Within DFT-r2SCAN, Sc$_2$Cr$_2$C$_3$ (C2/m) is found to have a Sc 3d electron count per atom (filled states) of 1.8, a Cr 3d electron count per atom (filled states) of 5.0, a centroid of the occupied Cr 3d PDOS (E$_F$ = 0) of -2.56 eV, a C 2p electron count per atom (filled states) of 3.3 and a centroid of the occupied C 2p PDOS (E$_F$ = 0) of -3.43 eV.
Within DFT-r2SCAN, Hf$_5$Ga$_3$B (P6$_3$/mcm) is found to have a B 2p electron count per atom (filled states) of 2.4 and a centroid of the occupied B 2p PDOS (E$_F$ = 0) of -2.39 eV.
NaYSiS$_4$ (P2$_1$) was studied in DFT-r2SCAN, where its Y 4d electron count per atom (filled states) equals 1.7, its Si 3p electron count per atom (filled states) equals 2.2, its S 3p electron count per atom (filled states) equals 4.8 and its S 3p-band center vs. VBM (occupied states) equals -1.90 eV.
C$_{15}$H$_{14}$F$_3$N$_3$O$_3$ (P-1) was studied in r2SCAN+rVV10, where its C 2p electron count per atom (filled states) equals 2.6, its C 2p-band center vs. VBM (occupied states) equals -5.19 eV, its H 1s electron count per atom (filled states) equals 0.7, its H 1s-band center vs. VBM (occupied states) equals -5.58 eV, its O 2p electron count per atom (filled states) equals 4.4 and its O 2p-band center vs. VBM (occupied states) equals -4.32 eV.
ordered CaGa$_{1.5}$Al$_{0.5}$ (Cm) was studied in DFT-r2SCAN, where its Ga 4s electron count per atom (filled states) equals 1.2, its centroid of the occupied Ga 4s PDOS (E$_F$ = 0) equals -6.87 eV, its Ga 4p electron count per atom (filled states) equals 2.6, its centroid of the occupied Ga 4p PDOS (E$_F$ = 0) equals -2.97 eV, its Al 3p electron count per atom (filled states) equals 2.4 and its centroid of the occupied Al 3p PDOS (E$_F$ = 0) equals -3.16 eV.
Within r2SCAN+rVV10, C$_{10}$H$_{11}$ClN$_2$O$_2$S (P-1) is found to have a N 2p electron count per atom (filled states) of 3.7, a N 2p-band center vs. VBM (occupied states) of -6.44 eV, a S 3p electron count per atom (filled states) of 4.4, a S 3p-band center vs. VBM (occupied states) of -1.40 eV, a Cl 3p electron count per atom (filled states) of 5.1 and a Cl 3p-band center vs. VBM (occupied states) of -3.46 eV.
TlS$_2$AtO$_8$ (C2/m) was studied in DFT-r2SCAN, where its Tl 6s electron count per atom (filled states) equals 2.0, its Tl 6s-band center vs. VBM (occupied states) equals -1.80 eV, its Tl 6p electron count per atom (filled states) equals 0.4, its Tl 6p-band center vs. VBM (occupied states) equals -3.76 eV, its S 3p electron count per atom (filled states) equals 1.2 and its S 3p-band center vs. VBM (occupied states) equals -6.28 eV.
Zr$_4$Ru$_7$Si$_6$ (Im-3m) was studied in DFT-r2SCAN, where its Zr 4d electron count per atom (filled states) equals 2.9, its centroid of the occupied Zr 4d PDOS (E$_F$ = 0) equals -2.93 eV, its Ru 4d electron count per atom (filled states) equals 7.4, its centroid of the occupied Ru 4d PDOS (E$_F$ = 0) equals -2.74 eV, its Si 3p electron count per atom (filled states) equals 2.8 and its centroid of the occupied Si 3p PDOS (E$_F$ = 0) equals -3.55 eV.